r2SCAN meta-GGA run on CaCuO7P2 in P-1 finished: elastic constant (C11) = 148 GPa, elastic constant (C12) = 44.3 GPa, elastic constant (C13) = 61.4 GPa, elastic constant (C22) = 183 GPa, elastic constant (C23) = 17.6 GPa, elastic constant (C33) = 75.9 GPa
r2SCAN meta-GGA run on B6Gd2Re in Pbam finished: resistivity times mean free path along worst axis = 68.3 ×10⁻¹⁶ Ω m², spin polarisation of current = 16 %
r2SCAN meta-GGA run on Fe3MnSc2 in P6_3/mmc finished: width of hyperbolic range = 0.00 eV, mean interband ε2 from 800 to 2500 nm = 46
r2SCAN meta-GGA run on CoSnY4 in C2/c finished: mean Bader charge (Y) = 1.19 e, mean Bader charge (Co) = -2.41 e, mean Bader charge (Sn) = -2.35 e
r2SCAN meta-GGA run on Ca3CrN8Ta3 in R-3m finished: Curie Weiss temperature = -102 K
r2SCAN meta-GGA run on Pt8W in I4/mmm finished: permittivity at 633 nm (ε1) = -12, permittivity at 633 nm (ε2) = 39
HSE06 hybrid DFT run on AsB4PSb2 in Pmm2, at a pressure of 6 GPa finished: lowest optical phonon at the zone centre (negative if imaginary) = 115.6 cm⁻¹
r2SCAN+rVV10 run on AcBaGaS4 in P2_1/m finished: nearest neighbours (Ga–S) = 2.25 Å, nearest neighbours (Ac–S) = 2.99 Å, nearest neighbours (Ba–S) = 3.15 Å
r2SCAN + SOC run on NdRbTe2 in R-3m, CB electrons finished: Seebeck coefficient at 300 K (doping 1e+18 per cm³) = -529 μV/K, Seebeck coefficient at 300 K (doping 1e+19 per cm³) = -332 μV/K, Seebeck coefficient at 300 K (doping 1e+20 per cm³) = -151 μV/K, Seebeck coefficient at 300 K (doping 1e+21 per cm³) = -44 μV/K
r2SCAN meta-GGA run on K2Zn(SeO3)2 in R-3m finished: nearest neighbours (Se–O) = 1.70 Å, nearest neighbours (Zn–O) = 2.15 Å, nearest neighbours (K–O) = 2.77 Å
r2SCAN meta-GGA run on Bi3GaO6 in Cmc2_1, (130) face, terminated by O over Bi2O, from the bulk band edges finished: surface electron affinity = 2.56 eV
r2SCAN+U run on MnO6SrW in P2_1/c (remark: the magnetic order is undecided) finished: largest atomic moment = 2.36 μB, magnetisation = 0.31 T, lead of parallel spins over the best other order = 0.0 meV per magnetic atom
r2SCAN+rVV10 run on GaP (110) [F-43m]/Bi2SiO5 (110) [Cmc2_1] interface finished: work of separation = 1.26 J/m², shortest distance across = 1.88 Å, interface dipole = 1.90 eV
r2SCAN+rVV10 run on SbSc2Te in R-3m finished: unscreened plasma energy of free electrons = 4.14 eV, least unscreened plasma energy over polarisations = 3.89 eV, lowest plasmon = 16.20 eV, sunlight absorbed by an opaque piece = 60 %, daylight through a 10 nm film = 42 %, width of hyperbolic range = 0.00 eV
r2SCAN meta-GGA run on Cu2InTi in P6_3/mmc finished: mean Bader basin volume (Cu) = 15.4 Å³, mean Bader basin volume (Ti) = 11.5 Å³, mean Bader basin volume (In) = 19.4 Å³
r2SCAN with HSE06 band edges run on tribarium silicate (Ba3SiO5) in I4/mcm, C_O, Wyckoff position 16l (0.13, 0.63, 0.34) finished: transition level below conduction band (+1/0) = 3.72 eV, transition level above valence band (0/-1) = 2.37 eV, transition level below conduction band (0/-1) = 2.65 eV
r2SCAN meta-GGA run on NbTa2Zr in P4/mmm finished: absorption of a small sphere in water (400 to 700 nm) = 16 μm²/μm³, absorption of a small sphere in water (700 to 1350 nm) = 3.9 μm²/μm³
r2SCAN meta-GGA run on AgAlCr4Se8 in F-43m finished: rms displacement along one axis at 298 K (Ag) = 0.111 Å, rms displacement along one axis at 298 K (Al) = 0.088 Å, rms displacement along one axis at 298 K (Cr) = 0.085 Å, rms displacement along one axis at 298 K (Se) = 0.087 Å
r2SCAN meta-GGA run on In2LaSc in P4/mmm finished: interband ε2 (3 eV) = 9.9, interband ε2 (5 eV) = 8.7
r2SCAN+U run on FeMn3O14Sr6 in Amm2 finished: field gradient Vzz (Fe) = 0.46 ×10²¹ V/m², field gradient's asymmetry (Fe) = 0.02
DFT (PBEsol) run on CdF2Se2Sr2 in P-4m2 (remark: doubtful) finished: hole mass (harmonic mean over directions) = 0.659 m_e
AM05 run on Cu3Sn in P6_3/mmc, sheared by +2.25% between the [1-100] and [11-20] axes finished: density of states within about 0.2 eV of the Fermi level = 0.282 states/eV per atom, energy relative to the unstrained cell = 0.327 meV/atom, shear stress = 0.462 GPa
PET-OMat-S (machine-learned potential) run on AlPtRhRu in F-43m finished: elastic constant C11 = 184.6 GPa, elastic constant C12 = 235.8 GPa, elastic constant C44 = 74.80 GPa
r2SCAN meta-GGA run on CaGa5Rh2 in Immm finished: resistivity times mean free path along worst axis = 21.0 ×10⁻¹⁶ Ω m²